Simulation summary

At the r2SCAN level, the Zr-Nb-V compound Zr3NbV8 (space group R3m, #160) shows an electric field gradient (EFG) Vzz at niobium nuclei of -0.10 ×10²¹ V/m², a ηQ(Nb) of 0.00, a Nb quadrupolar coupling constant CQ (absolute value) of 0.738 MHz and a maximum niobium nuclear quadrupole resonance (NQR) frequency of 0.123 MHz. According to r2SCAN, the thallium vanadium oxide TlV2O6 (space group C2/m, #12) has an optical reflectivity R at 450 nm of 21 %, an optical reflectivity R at 550 nm of 20 %, an optical reflectivity R at 633 nm of 14 % and an optical reflectivity R at 650 nm of 14 %. At the r2SCAN level, Cs2TaSCl5 (space group I4mm) (remark: without LO-TO splitting) shows a top zone-centre optical mode of 471 cm-1. At the r2SCAN level, the cesium vanadium fluoride Cs3VF8 (space group P63mc, #186) shows a calculated minimum direct energy gap of 0.55 eV. According to r2SCAN, the Hf-Ni-Al compound Hf2NiAl3 (space group R-3m, #166) has a net magnetization of 0.00 Bohr magnetons per atom. At the r2SCAN level, Lu15ScO24 (space group C2) (remark: signs depend on the cell's orientation) shows an ionic Pockels coefficient r43 of -0.19 pm/V, an ionic Pockels coefficient r32 of -0.18 pm/V, an ionic Pockels coefficient r22 of 0.07 pm/V, an ionic Pockels coefficient r61 of 0.06 pm/V, an ionic Pockels coefficient r41 of -0.07 pm/V and an ionic Pockels coefficient r63 of -0.04 pm/V. At the r2SCAN level, P on Ge's site next to interstitial O in diamond-cubic Ge (space group Fd-3m) shows a pair binding energy (positive if bound) for P_Ge[+] + O_i[0] → (P_Ge–O_i)[+] of 0.48 eV. According to r2SCAN, the Sr3Al3Ge2SbO14(11-21) surface (space group P321, #150) (remark: may be polar) has a surface energy of 1.28 J m-2. At the vdW-DF-cx level, RbBrF2 (space group R-3m, #166) shows a harmonic mean of the directional hole effective masses of 3.008 m0, an elastic stiffness coefficient c11 of 21.72 GPa, an elastic stiffness coefficient c12 of 14.22 GPa, an elastic stiffness coefficient c13 of 14.90 GPa and an elastic stiffness coefficient c33 of 23.07 GPa. At the r2SCAN level, gamma′-TaCo3 shows a maximum atomic magnetic moment μ_max of 0.84 μB, a net magnetization of 0.45 T, an absolute spin polarisation at the Fermi level of 92 % and an energy gain of the FM state over the most stable alternative spin configuration of 24 meV per magnetic atom. At the r2SCAN level, CoRu5Sn6 (space group C2/m) (+2.4% biaxial strain in the (001) plane) (remark: doubtful) shows an energy difference ΔE with respect to the unstrained lattice of 11.84 meV atom⁻¹ and an avg. in-plane stress (+ = tension) of 3.339 GPa. According to r2SCAN shifted to the HSE06 gap, the radium molybdenum nitride RaMoN3 (space group C2/m, #12) has a calculated excess of the optical onset over the energy gap of 0.12 eV, a threshold energy for direct absorption of 10 per micrometer of 1.80 eV and an ideal solar conversion efficiency of a 0.5 micron thick PV cell without phonon-assisted absorption of 29.5 %. According to r2SCAN, potassium zinc phosphate (space group Pna21, #33) has an n-type DOS effective mass of 0.50 m0, a conduction-band effective DOS at 300 K of 8.9e+18 per cm³, an energy distance from the lowest conduction band to the next of 1.63 eV, a hole effective mass mp* of 12 m0, a m*_DOS,h of 15 m0 and a VB effective density of states at 300 K of 1.5e+21 per cm³. According to HSE06, the vanadium boride V2B (space group I4/mcm, #140) has an average volume per atom of 10.2 A^3/atom. According to HSE06, a Li atom occupying a Ca lattice site (Li_Ca) in calcium bismuth fluoride Ca5Bi3F (space group I4/mcm, #140) (Wyckoff 16l, x/a = 0.15, y/b = 0.65, z/c = 0.14) has a transition level ε(0/-) measured from the VBM of 0.00 eV and a transition level ε(0/-) measured down from the CBM of 0.42 eV. At the r2SCAN+rVV10 level, YSi2(001) [I41/amd] with a Co2Si(100) [Pnma] overlayer shows an ideal work of separation (W_sep) of 4.40 J m-2, a closest atomic contact across the interface of 2.21 Å and a work function difference (Co2Si minus YSi2) of -0.461 eV. At the MACE-MPA-0 (machine-learned potential) level, Cd5SSe3Te (space group I4mm, #107) shows a formation enthalpy of -0.43 eV atom⁻¹. At the r2SCAN level, the zirconium titanium germanide Zr2Ti3Ge4 (space group P21/c, #14) shows a mean Zr Bader volume of 15.4 Å^3, a mean Ti Bader volume of 11.1 Å^3 and a mean Ge Bader volume of 22.3 Å^3. According to r2SCAN+rVV10, TaGe2(10-10) [P6222] with a NbP(001) [I41md] overlayer has a closest atomic contact across the interface of 2.54 Å. According to HSE06, the Ti-C pair (Ti_Ga–C_O) in β-gallium oxide has a metastable transition level ε(4+/3+) measured from the VBM of 1.50 eV, a metastable transition level ε(4+/3+) measured down from the CBM of 2.68 eV, a metastable transition level ε(3+/2+) measured from the VBM of 2.38 eV, a metastable transition level ε(3+/2+) measured down from the CBM of 1.81 eV, a metastable transition level ε(2+/+) measured from the VBM of 1.60 eV and a metastable transition level ε(2+/+) measured down from the CBM of 2.59 eV. According to r2SCAN, the neutral Te vacancy (V_Te) in Be9Zn3As4Te6 (space group C222, #21) has a net moment change per monovacancy (ΔM_vac) of 0.00 μB. According to r2SCAN+rVV10, CdS(110) [F-43m] with a TiAl3(001) [I4/mmm] overlayer, coincidence cell 2 has a closest atomic contact across the interface of 2.33 Å and an interfacial dipole shift of -0.197 eV. At the r2SCAN level, a (001)-oriented surface of barium copper nitride BaCuN (space group C2/c, #15) (remark: on the second side of (001), nearest to Ba and N) shows a r²SCAN co-adsorption energy of adjacent NH3 fragments of -2.18 eV. As measured, CuGaSe2 (I-42d) has a formation enthalpy of -316.6 kJ/mol. According to MS2, copper gallium diselenide (space group P3m1, #156) has a formation enthalpy of -0.35 eV atom⁻¹.